First-principles data

According to PBEsol+DMFT, Co1 Sn1 [Cmcm, no. 63] has a linear specific heat coefficient γ of 5.722 mJ/(mol K²).
According to PBEsol+DMFT, Al2 Ir2 Mn1 Pd1 Ti2 [P-4m2, no. 115] (biaxially strained by +0.8% in the (001) plane) has a linear specific heat coefficient γ of 8.064 mJ/(mol K²).
At the PBEsol+DMFT level, As1 Co1 Zr1 [P4/nmm, no. 129] (cell parameters taken from ZrIrAs) shows a linear specific heat coefficient γ of 11.100 mJ/(mol K²).
According to PBEsol+DMFT, Cr2 Fe5 Ni1 [I4/mmm, no. 139] has a linear specific heat coefficient γ of 81.04 mJ/(mol K²).
According to PBEsol+DMFT, Ba1 Ca1 Fe1 O6 Sr1 [I-4m2, no. 119] has a linear specific heat coefficient γ of 60.48 mJ/(mol K²).
At the PBEsol+DMFT level, the (001) surface of ScNbGe [I4/mmm] (7.4 Å film) shows a linear specific heat coefficient γ of 3.753 mJ/(mol K²).
At the PBEsol+DMFT level, Ni3Te2 [Cmcm] shows a linear specific heat coefficient γ of 10.995 mJ/(mol K²).
At the PBEsol+DMFT level, Mg1 Ni2 Te3 [P6<sub>3</sub>22, no. 182] shows a linear specific heat coefficient γ of 10.794 mJ/(mol K²).
According to PBEsol+DMFT, PtCo3Pd [Imm2] has a linear specific heat coefficient γ of 112.80 mJ/(mol K²).
At the PBEsol+DMFT level, Ge1 Nb1 O4 [Cmmm, no. 65] (biaxially strained by -1% in the (001) plane) shows a linear specific heat coefficient γ of 5.310 mJ/(mol K²).
According to PBEsol+DMFT, the Al1 Co1 Rh2(11-20) surface [P3m1, no. 156] (4.0 Å thick layer) has a linear specific heat coefficient γ of 64.20 mJ/(mol K²).
According to PBEsol+DMFT, Li1 Rh2 Ti1 [P4/mmm, no. 123] (cell parameters taken from TiRh<sub>2</sub>Zn) has a linear specific heat coefficient γ of 4.672 mJ/(mol K²).
According to PBEsol+DMFT, ordered W<sub>0.5</sub>Mo<sub>0.5</sub> [Fd-3m, no. 227] has a linear specific heat coefficient γ of 1.497 mJ/(mol K²).
According to PBEsol+DMFT, S3 Se1 V1 Zr1 [Cm, no. 8] has a linear specific heat coefficient γ of 29.358 mJ/(mol K²).
According to PBEsol+DMFT, MoCo3Si5 [P3m1] has a linear specific heat coefficient γ of 4.302 mJ/(mol K²).
At the PBEsol+DMFT level, Ni2 Si2 Ta1 [I4/mmm, no. 139] shows a linear specific heat coefficient γ of 4.860 mJ/(mol K²).
According to PBEsol+DMFT, Al2 Co4 Mo1 Ta1 [P4/mmm, no. 123] has a linear specific heat coefficient γ of 62.592 mJ/(mol K²).
According to PBEsol+DMFT, Ca2FeNi3P4 [P-4m2] (remark: not the ground state) has a linear specific heat coefficient γ of 34.15 mJ/(mol K²).
At the PBEsol+DMFT level, C1 Co1 Ir2 Mg1 [P4/mmm, no. 123] shows a linear specific heat coefficient γ of 19.575 mJ/(mol K²).
According to PBEsol+DMFT, the (100) surface of NiZrGeAs [P4/nmm] (5.6 Å film) has a linear specific heat coefficient γ of 10.120 mJ/(mol K²).
At the PBEsol+DMFT level, V1 W8 [I4/mmm, no. 139] shows a linear specific heat coefficient γ of 8.910 mJ/(mol K²).
According to PBEsol+DMFT, the (110) surface of CoNiCuAl3 [P4mm] (4.1 Å film) has a linear specific heat coefficient γ of 11.058 mJ/(mol K²).
At the PBEsol+DMFT level, Fe3 Sn1 Y3 [Cmcm, no. 63] shows a linear specific heat coefficient γ of 39.424 mJ/(mol K²).
According to PBEsol+DMFT, NbWMoMn [Imm2] has a linear specific heat coefficient γ of 4.316 mJ/(mol K²).